DFT results

We ran PBE+D3(BJ) on CsPbClBr₂ (P4/mmm, tetragonal) and found that its volume of the conventional unit cell (10 atoms) is 398.2 Å³.
We ran r²SCAN on KNbWO6 (P1) and found that its conventional cell volume is 566.3 Å³, its number of atoms in the cell is 36 and its volume per atom is 15.73 Å³.
We ran r²SCAN on CsThCo4Ge4 (P4/mmm) and found that its unit cell volume is 204.9 Å³ and its number of formula units Z is 1.
When SnPbZr₂O₆ (Pmm2, orthorhombic) is calculated with SevenNet-l3i5 (machine-learned potential), the cell volume V (Z = 1) is 151.4 Å³ and the volume per atom is 15.14 Å³.
We ran r2SCAN+U on CdNi₄O₈ (R3̄m, rhombohedral) and found that its volume of the unit cell (hexagonal axes, 39 atoms) is 455.5 Å³.
We ran r2SCAN+U on AlMo₃O₆ (R3̄, rhombohedral) and found that its unit cell volume (hexagonal axes) is 663.0 Å³ and its number of formula units Z is 6.
We ran GGA-PBEsol on B1 neptunium monosulfide and found that its unit-cell volume is 159.0 Å³ and its number of formula units Z is 4.
We ran r²SCAN on Bi₂CdSnO₆ (Pc, monoclinic) and found that its unit cell volume (20 atoms) is 284.0 Å³.
When CsKGe2P2 (P3m1) is calculated with LAK, the unit-cell volume is 168.2 Å³ and the number of formula units Z is 1.
We ran GGA-PBE on Ga4PAsSb2 (Cm) and found that its cell volume V (16 atoms) is 414.5 Å³.
When Sc₂SbSe (Pmmn, orthorhombic) is calculated with r²SCAN, the unit-cell volume (8 atoms) is 187.0 Å³ and the volume per atom is 23.38 Å³.
When GeSc₂S₂Te₂ (R3m, rhombohedral) is calculated with LDA, the volume of the unit cell (hexagonal axes) is 514.3 Å³ and the number of formula units Z is 3.